DFT results

| Formula | Space group | Case | Theory | Remark | Result |
|---|---|---|---|---|---|
| Sr3Ta2TiO9 | P-3m1 | - | DFT (LDA) | - | volume per atom 12.3 Å3/atom |
| Na2BaFeV2O8 | C2/m | - | r2SCAN+U | - | magnetic polarization J 0.24 T |
| Pd6Sn2S | P-62m | - | DFT-r2SCAN | - | colour parameter L* 79; CIELAB a* -1; b* coordinate in CIELAB colour space 5; chroma (C*_ab) 5 |
| HfVCN | P-6m2 | - | PET-MAD-S 1.6 (machine-learned potential) | without LO-TO splitting | maximum zone-center phonon frequency (no LO-TO splitting) 757 1/cm |
| R-3m RbHoSe2(0001) on P4/nmm Ba2OTe(001) | - | - | r2SCAN+rVV10 with HSE06 band edges | 4f levels left out | valence band offset ΔE_v (positive if lower in Ba2OTe) 1.95 eV; conduction band offset ΔE_c (positive if lower in Ba2OTe) 2.10 eV |
| Dy4Rh7Ge6 | Im-3m | - | DFT-r2SCAN | - | Dy 5d partial density of states at the Fermi level per eV per Dy atom 0.56; Rh 4d partial density of states at the Fermi level per eV per Rh atom 0.48; Ge 4s partial density of states at the Fermi level per eV per Ge atom 0.032; Ge 4p partial density of states at the Fermi level per eV per Ge atom 0.35 |
| Ga2V2O7 | C2/c | - | r2SCAN+U | - | effective mass of electrons at an angle of 14° to the crystallographic c axis 3.4 m0; m_e* at 14° from the (100) plane normal 6.1 m0; electron effective mass along b 7.8 m0 |
| InAl4Sb5 | I-4m2 | neutral Al-on-Sb antisite (site 3 of 3), 30-atom cell | DFT-r2SCAN | - | mean outward relaxation of the nearest neighbours around the defect -0.062 Å; maximum change in position of a host atom 0.088 Å |
| MgCdP2O7 | C2 | - | DFT-r2SCAN | - | E above hull 0.0 meV/atom; crystal binding energy relative to isolated atoms 5.13 eV/atom; mass per unit volume 4.11 g/cm^3 |
| HfAuCuIn | F-43m | - | HISS | - | calculated bandgap energy 0.00 eV |
| CaS2O7 | P-1 | - | DFT-r2SCAN | - | static ε_r 4.4 |
| sulvanite-type copper tantalum sulfide | P-43m | W substituting for Ta | r2SCAN with HSE06 band edges | - | (0/+1) CTL above the VBM 1.82 eV; (0/+1) CTL below the CBM 1.09 eV; (−1/0) CTL above the VBM 2.66 eV; (−1/0) CTL below the CBM 0.26 eV |